First-principles data

compound  space group  case  functional  band gap by G0W0 from HSE06 with spin-orbit coupling [eV]  splitting of the conduction edge between the spins by G0W0 from HSE06 with spin-orbit coupling [eV]  margin from the conduction edge up to the lowest empty d level by G0W0 from HSE06 with spin-orbit coupling [eV]
Mg4Mn2GeO8  I4/mmm  start: HSE06  spin-polarised G0W0 from HSE06 (with PBEsol+U's spin-orbit coupling added)  4.30  0.00  2.52
NiMnO<sub>2</sub> (nickel manganese oxide)  #166  start: HSE06  spin-polarised G0W0 from HSE06 (with PBEsol+U's spin-orbit coupling added)  3.79  0.00  0.64
LiNbO3-type manganese(II) titanate  -  start: HSE06  spin-polarised G0W0 from HSE06 (with PBE+U's spin-orbit coupling added)  3.98  0.00  0.00